Computed values

C13H16Ru (space group P-1) / HSE06+D3(BJ) (remark: doubtful: the cell isn't fully relaxed) / cell volume V (Z = 2) 505.0 Å³